DFT results

Q: What does DFT-r2SCAN give for NbIr3 in P6_3/mmc?
A: The unit cell volume is 119.0 Å³ and the number of atoms in the cell is 8.

Q: What does DFT-PBE give for PtNi3Al4 in R3?
A: The unit cell volume (hexagonal axes) is 313.7 Å³, the number of atoms in the cell is 24 and the volume per atom is 13.07 Å³.

Q: What does revPBE+D3(BJ) give for CsBC7 in Amm2?
A: The unit cell volume is 268.5 Å³ and the number of formula units Z is 2.

Q: What does DFT-r2SCAN give for Ni5Zn2Si in Cmmm?
A: The unit cell volume is 176.8 Å³, the number of formula units Z is 2 and the volume per atom is 11.05 Å³.